DFT results

La6As2PSb3 [#12]
functional: r²SCAN
mean distance from As to its 6 nearest neighbours: 3.122 Å
mean distance from P to its 6 nearest neighbours: 3.088 Å

LiCa2RuO6 [#87]
functional: HSE
net moment: 0.1 μB/atom

GdY3O6 [#5]
functional: r2SCAN and HSE06
elastic constant (C46): -0.2 GPa

BaLu2CoO5 [#62]
functional: r2SCAN+U shifted to the HSE06 gap
onset of direct absorption at 1 per μm: 4.05 eV
calculated onset above band gap: 0.12 eV
onset of direct absorption at 10 per μm: 5.22 eV
direct absorption at 589 nm: 0.00 per μm
efficiency of an ideal solar cell 0.5 μm thick by direct absorption: 0.0 %

MgBeGe2As4 [I-4]
functional: LDA
hole mass (harmonic mean over directions): 0.137 m_e

Tl2Mn3Cl8 [#12]
functional: r2SCAN+U+rVV10
distance to the next valence band of its spin: 0.03 eV

SrCoRuP2 [I-4m2]
functional: r²SCAN
field gradient Vzz (Sr): -3.48 ×10²¹ V/m²
field gradient's asymmetry (Sr): 0.00
quadrupole coupling size (Sr): 25.7 MHz
highest NQR line (Sr): 4.28 MHz
field gradient Vzz (Co): -1.46 ×10²¹ V/m²
field gradient's asymmetry (Co): 0.00

A15 V3Ir, uniaxial strain ∥ [001]: -3%
functional: r²SCAN
density: 10.82 g/cm³
mean distance to the nearest neighbour: 2.417 Å
shortest distance from Ir to its first shell of neighbours: 2.603 Å
longest distance from Ir to its first shell of neighbours: 2.674 Å
mean transverse strain: 0.729 %

CaZnOSe [#186], conduction-band electrons
functional: r2SCAN + spin-orbit coupling
highest power factor over relaxation time (300 K): 2.0 ×10¹⁰ W/(m K² s)
highest power factor over relaxation time (600 K): 5.3 ×10¹⁰ W/(m K² s)
highest power factor over relaxation time (900 K): 9.6 ×10¹⁰ W/(m K² s)

BaTaAg [#115]
functional: r²SCAN
calculated band gap: 0.0 eV

CuCoSnS4 [#74]
functional: r2SCAN + spin-orbit coupling
remark: The undoped crystal's own electrons and holes change the coefficient by 10 μV/K or more up to 10¹⁹ per cm³ at 600 K and up to 10²⁰ at 900 K, and the second set's often at heavier doping and lower temperature too. Those values, of which some even have their sign reversed, hang on the gap, and on giving electrons and holes the same relaxation time. r2SCAN usually makes a gap too narrow
undoped carriers of each sign (300 K): 1.7e+15 per cm³
undoped carriers of each sign (600 K): 1.3e+18 per cm³
undoped carriers of each sign (900 K): 1.7e+19 per cm³

cubic AlP(110) grown on perovskite NdScO3(100)
functional: r2SCAN+rVV10 with HSE06 band edges
remark: 4f levels left out
valence offset (film less substrate): 2.29 eV
conduction offset (film less substrate): -1.57 eV

Pb2Mn2CrO9 [#2]
functional: r2SCAN+U
elastic constant (C24): -4.7 GPa
elastic constant (C25): -2.6 GPa
elastic constant (C26): 0.1 GPa
elastic constant (C34): -1.3 GPa
elastic constant (C35): -2.8 GPa
elastic constant (C36): -2.3 GPa

Y2RuPdGa4 [#38]
functional: r²SCAN
quadrupole coupling size (Pd): 107 MHz
highest NQR line (Pd): 29.9 MHz

GaB3P3Sb [#8]
functional: r²SCAN
energy of formation: -0.2 eV/atom

chalcopyrite AgAlS2 [I-42d], Pd substituting for Al, 1 in 8
functional: PET-OMat-S (machine-learned potential)
substitution energy: 3.8 eV

SrB2ZrS3O3 [#1]
functional: r2SCAN+rVV10
volume: 16 Å³/atom

Ca4Mg[B4O6(OH)6](CO3)2 [C2/m]
functional: r2SCAN+rVV10
hole mass (along b): 4.3 m_e
hole mass (at 2° from c): 4.9 m_e

Sr2Ca4La [P3m1]
functional: r²SCAN
shear modulus: 9.1 GPa
Young's modulus: 23.1 GPa
Poisson ratio: 0.27
density: 2.44 g/cm³
hydrostatic bulk modulus: 16.7 GPa
universal anisotropy index: 1.2

BiSb3S6 [P21/m], electrons
functional: r2SCAN + spin-orbit coupling
remark: The undoped crystal's own electrons and holes change the coefficient by 10 μV/K or more up to 10¹⁸ per cm³ at 900 K, and the second set's often at heavier doping and lower temperature too. Those values hang on the gap, and on giving electrons and holes the same relaxation time. r2SCAN usually makes a gap too narrow. HSE06 gives these bands a gap of 1.24 eV
highest power factor over relaxation time (300 K): 4.1 ×10¹⁰ W/(m K² s)
highest power factor over relaxation time (600 K): 8.7 ×10¹⁰ W/(m K² s)
highest power factor over relaxation time (900 K): 13 ×10¹⁰ W/(m K² s)

Pb3SnO6 [#148]
functional: MACE-MPA-0 (machine-learned potential)
remark: without LO-TO splitting
top optical phonon: 616 cm-1

Ba2CuIrO6 [#139]
functional: r2SCAN+U
energy of formation: -1.9 eV/atom

rubidium monogermanide [#142]
functional: r²SCAN
energy above hull: 10 meV/atom
cohesive energy: 2.58 eV/atom
density: 3.77 g/cm³
observed: RbGe (cubic, P-43n): density 3.66 g/cm³ (X-ray density)

Rb2Cr2O7 [C2/c]
functional: r²SCAN
vibrational free energy (50 K): 67 meV/atom
vibrational free energy (100 K): 63 meV/atom
vibrational free energy (200 K): 46 meV/atom
vibrational free energy (298 K): 21 meV/atom
vibrational free energy (600 K): -91 meV/atom
vibrational free energy (1000 K): -293 meV/atom

LaFeF6 [#225]
functional: r²SCAN
largest spin moment on one atom: 4.198 μB

Ag2HgSiTeSe3 [#8]
functional: r2SCAN + spin-orbit coupling
remark: The undoped crystal's own electrons and holes change the coefficient by 10 μV/K or more up to 10¹⁹ per cm³ at 600 K and up to 10²⁰ at 900 K, and the second set's often at heavier doping and lower temperature too. Those values, of which some even have their sign reversed, hang on the gap, and on giving electrons and holes the same relaxation time. r2SCAN usually makes a gap too narrow. HSE06 gives these bands a gap of 0.81 eV
undoped Seebeck coefficient (third, 300 K): -475 μV/K
undoped Seebeck coefficient (third, 600 K): -263 μV/K
undoped Seebeck coefficient (third, 900 K): -179 μV/K

cubic HfRu(111)/hexagonal Al5C3N(0001) interface
functional: r2SCAN+rVV10 with HSE06 band edges
remark: this method failed a lab check: a barrier's change between two metals on one substrate
electron barrier: 0.46 eV
hole barrier: 1.84 eV

MgPtNiIn [#216], uniaxial strain ∥ [111]: +2%
functional: PET-OMAD-S (machine-learned potential)
energy relative to the unstrained cell: 3.307 meV/atom
uniaxial stress, positive in tension: 3.328 GPa

Ta2Be3 [#63], (170) surface
functional: r²SCAN
work function: 4.8 eV

Sr2MnCrO6 [#225]
functional: r2SCAN+U
plasma frequency: 1.18 eV
rms Fermi velocity: 1.73 ×10⁵ m/s
resistivity times mean free path: 65.7 ×10⁻¹⁶ Ω m²
spin polarisation of current: -100 %

AgMn3I8 [#12]
functional: HSE
calculated gap of one spin: 3.33 eV

LiMnIn2Br5 [#36]
functional: r2SCAN+U+rVV10
volume: 29 Å³/atom